Simulation summary

PBE gives LiBeSi [P4/nmm] a conventional cell volume of 81.06 Å³, a number of atoms in the cell of 6 and a volume per atom of 13.51 Å³.
r²SCAN gives RuBi₂ [C2/m] a conventional cell volume (12 atoms) of 312.4 Å³.
r2SCAN+rVV10 gives Tl3YSc2Te6 [C2/m] a conventional cell volume of 770.6 Å³ and a number of atoms in the cell of 24.
OFR2 gives Al₄AsSb₃ [I-42m] a conventional cell volume (16 atoms) of 437.9 Å³.
PBEsol gives TiNbO₄ [Cmmm] a conventional cell volume (Z = 2) of 132.2 Å³.
r²SCAN gives Ti₂W₁₀Re₃Mn [R-3m] a conventional cell volume (hexagonal axes) of 740.6 Å³ and a number of formula units Z of 3.
PBEsol gives beta-Sn [I4₁/amd] a conventional cell volume (4 atoms) of 107.5 Å³.
rev-vdW-DF2 gives Sn₂ZnO₃ [P4/nmm] a conventional cell volume (12 atoms) of 207.7 Å³.
HSE06 gives CrRu2Sn [R-3m] a conventional cell volume (hexagonal axes, 12 atoms) of 176.6 Å³ and a volume per atom of 14.71 Å³.
r²SCAN gives NdCoSi₃ [I4mm] a conventional cell volume of 162.2 Å³ and a number of atoms in the cell of 10.
PBE predicts that Zn2CdS3 [Cmc21] has a conventional cell volume (24 atoms) of 527.4 Å³ and a volume per atom of 21.98 Å³.
r²SCAN predicts that La₂Ru₁₂P₇ [P-6] has a conventional cell volume of 306.8 Å³, a number of atoms in the cell of 21 and a volume per atom of 14.61 Å³.
r²SCAN predicts that Pd₂AuCuSn₄ [P312] has a conventional cell volume (Z = 3) of 489.0 Å³ and a volume per atom of 20.38 Å³.
r²SCAN gives TiOs₂Si₂ [I4/mmm] a conventional cell volume of 139.8 Å³ and a number of formula units Z of 2.
r²SCAN predicts that In₄GaAs₄Sb [R3m] has a conventional cell volume (hexagonal axes) of 859.9 Å³, a number of formula units Z of 3 and a volume per atom of 28.66 Å³.
r²SCAN gives Ru₂AgCu₃ [Amm2] a conventional cell volume of 160.7 Å³ and a number of formula units Z of 2.
PET-MAD-S 1.6 (machine-learned potential) gives Cu₂Te [F-43m] a conventional cell volume (12 atoms) of 218.5 Å³.
PET-OMat-S (machine-learned potential) predicts that InGa2Sb3 [Imm2] has a conventional cell volume (Z = 2) of 384.7 Å³.
RPBE predicts that Mg3In3Si2 [Pm] has a conventional cell volume of 192.3 Å³ and a number of formula units Z of 1.
LDA predicts that Li3PO4 [Pnma] has a conventional cell volume of 302.6 Å³ and a number of atoms in the cell of 32.
r2SCAN+U gives HgMnV₂O₆ [I4₁/amd] a conventional cell volume (40 atoms) of 872.0 Å³.
r²SCAN predicts that Sr₂MgSe₃ [Immm] has a conventional cell volume of 329.7 Å³ and a number of formula units Z of 2.
r²SCAN gives GeSi₅ [Pmn2₁] a conventional cell volume of 246.4 Å³, a number of formula units Z of 2 and a volume per atom of 20.54 Å³.
r²SCAN predicts that ScBeSi [P6₃/mmc] has a conventional cell volume (6 atoms) of 90.36 Å³.